Ta<sub>2</sub>CoCuSn<sub>2</sub> (P3m1)
functional: LAK
cell volume: 104.7 Å³
number of formula units Z: 1

TaMnMoP<sub>3</sub> (R3)
functional: SevenNet-0 (machine-learned potential)
cell volume (hexagonal axes): 248.7 Å³
number of formula units Z: 3
volume per atom: 13.82 Å³

SrAu<sub>2</sub>CuSn (I-4m2)
functional: vdW-DF2
remark: doubtful: it relaxed to a cell whose proportions differ from the given one's by over 8%
cell volume: 255.9 Å³
number of atoms in the cell: 10

Ti<sub>5</sub>AlC<sub>2</sub> (P-6m2)
functional: PET-OMAD-S (machine-learned potential)
cell volume: 109.9 Å³
number of formula units Z: 1